First-principles data

A vacant phosphorus site in chalcopyrite SnBeP₂ (in the growth that favours it most) was studied in r2SCAN with HSE06 band edges, where its energy of defect formation with the Fermi level at the gap centre equals 1.61 eV.